Hg2ZnS3 (space group P3m1) by r2SCAN + SOC (remark: The undoped crystal's own electrons and holes change the coefficient by 10 μV/K or more up to 10¹⁹ per cm³ at 600 K and up to 10¹⁹ at 900 K, and the second set's often at heavier doping and lower temperature too. Those values, of which some even have their sign reversed, hang on the gap, and on giving electrons and holes the same relaxation time. r2SCAN usually makes a gap too narrow. HSE06 gives these bands a gap of 0.97 eV) -> undoped Seebeck coefficient at 300 K in the density-of-states scattering model -537 μV K⁻¹, undoped Seebeck coefficient at 600 K in the density-of-states scattering model -244 μV K⁻¹, undoped Seebeck coefficient at 900 K in the density-of-states scattering model -158 μV K⁻¹
Sb2Se2S (space group R-3m) by HSE06 + SOC -> undoped Seebeck coefficient at 300 K in the density-of-states scattering model -121 μV K⁻¹, undoped Seebeck coefficient at 600 K in the density-of-states scattering model -82 μV K⁻¹, undoped Seebeck coefficient at 900 K in the density-of-states scattering model -74 μV K⁻¹
Ca2PtSnO6 (space group P2_1/c) by r2SCAN + SOC -> undoped Seebeck coefficient at 900 K in the density-of-states scattering model -356 μV K⁻¹
O3-nickel dioxide by r2SCAN+U + SOC (remark: The undoped crystal's own electrons and holes change the coefficient by 10 μV/K or more up to 10¹⁸ per cm³ at 900 K, and the second set's often at heavier doping and lower temperature too. Those values hang on the gap, and on giving electrons and holes the same relaxation time. HSE06 gives these bands a gap of 2.56 eV) -> undoped Seebeck coefficient at 900 K in the density-of-states scattering model -744 μV K⁻¹
MgHg2Te3 (space group Cc) by r2SCAN + SOC (remark: The undoped crystal's own electrons and holes change the coefficient by 10 μV/K or more up to 10¹⁸ per cm³ at 600 K and up to 10¹⁹ at 900 K, and the second set's often at heavier doping and lower temperature too. Those values, of which some even have their sign reversed, hang on the gap, and on giving electrons and holes the same relaxation time. r2SCAN usually makes a gap too narrow. HSE06 gives these bands a gap of 0.77 eV) -> undoped Seebeck coefficient at 300 K in the density-of-states scattering model -744 μV K⁻¹, undoped Seebeck coefficient at 600 K in the density-of-states scattering model -360 μV K⁻¹, undoped Seebeck coefficient at 900 K in the density-of-states scattering model -235 μV K⁻¹
antifluorite magnesium silicide by r2SCAN + SOC (remark: The undoped crystal's own electrons and holes change the coefficient by 10 μV/K or more up to 10¹⁹ per cm³ at 600 K and up to 10¹⁹ at 900 K, and the second set's often at heavier doping and lower temperature too. Those values, of which some even have their sign reversed, hang on the gap, and on giving electrons and holes the same relaxation time. r2SCAN usually makes a gap too narrow. HSE06 gives these bands a gap of 0.55 eV) -> undoped Seebeck coefficient at 300 K in the density-of-states scattering model -569 μV K⁻¹, undoped Seebeck coefficient at 600 K in the density-of-states scattering model -283 μV K⁻¹, undoped Seebeck coefficient at 900 K in the density-of-states scattering model -182 μV K⁻¹
AuSiP (space group R3m) by r2SCAN + SOC (remark: The undoped crystal's own electrons and holes change the coefficient by 10 μV/K or more up to 10¹⁹ per cm³ at 900 K, and the second set's often at heavier doping and lower temperature too. Those values hang on the gap, and on giving electrons and holes the same relaxation time. r2SCAN usually makes a gap too narrow. HSE06 gives these bands a gap of 1.34 eV) -> undoped Seebeck coefficient at 600 K in the density-of-states scattering model -803 μV K⁻¹, undoped Seebeck coefficient at 900 K in the density-of-states scattering model -534 μV K⁻¹
B4 zinc oxide by r2SCAN + SOC (remark: The undoped crystal's own electrons and holes change the coefficient by 10 μV/K or more up to 10¹⁸ per cm³ at 900 K, and the second set's often at heavier doping and lower temperature too. Those values hang on the gap, and on giving electrons and holes the same relaxation time. r2SCAN usually makes a gap too narrow. HSE06 gives these bands a gap of 2.52 eV) -> undoped Seebeck coefficient at 900 K in the density-of-states scattering model -659 μV K⁻¹